Compound & Space group & Method & Result \\
\hline
hafnium germanate (HfGeO₄) & P2₁/m & GGA-PBE & volume of the unit cell (Z = 2) 140.8 Å³ \\
Ti6PdSe2 & P-62m & GGA-PBEsol & volume of the unit cell (Z = 1) 142.1 Å³ \\
InGa₃P₃Sb & Pm & SCAN0 & volume of the unit cell 185.4 Å³; number of formula units Z 1; volume per atom 23.17 Å³ \\
K₃TaNb₂O₉ & Cmmm & MACE-MPA-0 (machine-learned potential) & volume of the unit cell 397.9 Å³; number of atoms in the cell 30 \\
Ca₄MnO₅ & C2/m & r2SCAN+U & volume of the unit cell (Z = 4) 527.2 Å³; volume per atom 13.18 Å³ \\
HfTi₃O₈ & P2/m & GGA-PBE & volume of the unit cell 133.8 Å³; number of formula units Z 1 \\
AgCu5 & Amm2 & GGA-PBEsol & volume of the unit cell 147.7 Å³; number of formula units Z 2 \\
GdCu₂Si₂ & I4/mmm & GGA-PBEsol & volume of the unit cell 154.6 Å³; number of formula units Z 2 \\
Pb₂MoWO₈ & I-4 & GGA-PBE & volume of the unit cell 377.9 Å³; number of formula units Z 2 \\
PbB₂VO₆ & R-3 & MACE-MPA-0 (machine-learned potential) & volume of the unit cell (hexagonal axes, 30 atoms) 347.9 Å³ \\
HfSiC₂ & P6₃mc & r²SCAN & volume of the unit cell 104.9 Å³; number of atoms in the cell 8 \\
CoVO₄ & Pnma & r2SCAN+U & volume of the unit cell 252.5 Å³; number of formula units Z 4 \\